Crystal  Symmetry  Case  Functional  Remark  Result
orthorhombic YBO2Se  Cmc21  Si_{B} center  r2SCAN with HSE06 band edges  -  number of unpaired electrons (q = +1) 0.00; number of unpaired electrons (q = 0) 1; number of unpaired electrons (q = -1) 0.00
Y6WO12  R-3  interstitial Y  r2SCAN with HSE06 band edges  further charges may be stable  number of unpaired electrons (q = +3) 0.00; number of unpaired electrons (q = +2) 1; number of unpaired electrons (q = +1) 0.00
cubic perovskite BaZrO3  -  Nb_{Zr} center  r2SCAN with HSE06 band edges  further charges may be stable  number of unpaired electrons (q = +1) 0.00; number of unpaired electrons (q = 0) 1
tetragonal Ba3Y2O6  I4/mmm  V_{Ba} center, 4e Wyckoff site, (x, y, z) = (0, 0, 0.18)  r2SCAN with HSE06 band edges  further charges may be stable  number of unpaired electrons (q = -1) 1; number of unpaired electrons (q = -2) 0.00
kyanite (Al2SiO5)  -  B_{Si} center, site multiplicity 2, Wyckoff letter i, coordinates 0.21, 0.7, 0.07  r2SCAN with HSE06 band edges  further charges may be stable  number of unpaired electrons (q = 0) 1; number of unpaired electrons (q = -1) 0.00
CdSnP2 chalcopyrite  -  Sn_{Cd} center  r2SCAN+rVV10 with HSE06 band edges  further charges may be stable  number of unpaired electrons (q = +2) 0.00; number of unpaired electrons (q = +1) 1
monoclinic MgPSeS2  C2/m  V_{S} center  r2SCAN+rVV10 with HSE06 band edges  -  number of unpaired electrons (q = +1) 1; number of unpaired electrons (q = 0) 0.00; number of unpaired electrons (q = -1) 1; number of unpaired electrons (q = -2) 0.00
monoclinic Cs2RbGe2Br7  C2/m  Br_{i} center  r2SCAN+rVV10 with HSE06 band edges  further charges may be stable  number of unpaired electrons (q = 0) 1; number of unpaired electrons (q = -1) 0.00
monoclinic ReI3  P21/m  O_{I} center, 2e Wyckoff site, (x, y, z) = (0.46, 0.25, 0.56)  r2SCAN+rVV10 with HSE06 band edges  -  number of unpaired electrons (q = 0) 1; number of unpaired electrons (q = -1) 0.00
Ba2ZnMoO6  Fm-3m  Mo vacancy  r2SCAN with HSE06 band edges  -  number of unpaired electrons (q = +4) 0.00; number of unpaired electrons (q = +3) 1; number of unpaired electrons (q = +1) 1; number of unpaired electrons (q = -1) 1
CuHg2GaS4  I-4  Hg vacancy, site 2c at 0 0.5 0.25  r2SCAN with HSE06 band edges  -  number of unpaired electrons (q = 0) 0.00; number of unpaired electrons (q = -1) 1; number of unpaired electrons (q = -2) 0.00
SnTe3O8  Ia-3  N on O's site, site 16c at 0.17 0.17 0.17  r2SCAN with HSE06 band edges  -  number of unpaired electrons (q = +3) 0.00; number of unpaired electrons (q = +2) 1; number of unpaired electrons (q = +1) 0.00; number of unpaired electrons (q = -1) 0.00
monoclinic Ti3O3N2  Cm  Ti_{i} center  r2SCAN with HSE06 band edges  -  number of unpaired electrons (q = +4) 0.00; number of unpaired electrons (q = +3) 1
lithiowodginite (LiTa3O8)  -  H_{i} center  r2SCAN with HSE06 band edges  -  number of unpaired electrons (q = +1) 0.00; number of unpaired electrons (q = 0) 1; number of unpaired electrons (q = -1) 0.00
rhombohedral ZnInGaO4  R3m  Cr_{Zn} center  r2SCAN with HSE06 band edges  -  number of unpaired electrons (q = +4) 0.00; number of unpaired electrons (q = +3) 1; number of unpaired electrons (q = +2) 2; number of unpaired electrons (q = +1) 3
CuInHfS4  Imma  Nb on Hf's site  r2SCAN with HSE06 band edges  -  number of unpaired electrons (q = +1) 0.00; number of unpaired electrons (q = 0) 1; number of unpaired electrons (q = -1) 2